First-principles data

r²SCAN + spin-orbit coupling run on 1T-HfSe₂ (P-3m1), holes (remark: The undoped crystal's own electrons and holes change the coefficient by 10 μV/K or more up to 10¹⁸ per cm³ at 600 K and up to 10¹⁹ at 900 K, and the second set's often at heavier doping and lower temperature too. Those values hang on the gap, and on giving electrons and holes the same relaxation time. r2SCAN usually makes a gap too narrow. HSE06 gives these bands a gap of 0.96 eV) finished: S at carrier concentration 1e+18 cm⁻³ and T = 900 K = 39 μV K⁻¹, S at carrier concentration 1e+19 cm⁻³ and T = 900 K = 332 μV K⁻¹, S at carrier concentration 1e+20 cm⁻³ and T = 900 K = 247 μV K⁻¹, S at carrier concentration 1e+21 cm⁻³ and T = 900 K = 93 μV K⁻¹
HSE06 + spin-orbit coupling run on La5YN6 (C2/m), electrons finished: S at carrier concentration 1e+18 cm⁻³ and T = 900 K = -332 μV K⁻¹, S at carrier concentration 1e+19 cm⁻³ and T = 900 K = -387 μV K⁻¹, S at carrier concentration 1e+20 cm⁻³ and T = 900 K = -210 μV K⁻¹, S at carrier concentration 1e+21 cm⁻³ and T = 900 K = -67 μV K⁻¹
HSE06 + spin-orbit coupling run on Sr₆Se₅ (C2/m), holes finished: S at carrier concentration 1e+18 cm⁻³ and T = 900 K = -351 μV K⁻¹, S at carrier concentration 1e+19 cm⁻³ and T = 900 K = -143 μV K⁻¹, S at carrier concentration 1e+20 cm⁻³ and T = 900 K = 348 μV K⁻¹, S at carrier concentration 1e+21 cm⁻³ and T = 900 K = 172 μV K⁻¹
HSE06 + spin-orbit coupling run on OsAl₂ (I4/mmm), holes finished: S at carrier concentration 1e+18 cm⁻³ and T = 900 K = 579 μV K⁻¹, S at carrier concentration 1e+19 cm⁻³ and T = 900 K = 411 μV K⁻¹, S at carrier concentration 1e+20 cm⁻³ and T = 900 K = 227 μV K⁻¹, S at carrier concentration 1e+21 cm⁻³ and T = 900 K = 110 μV K⁻¹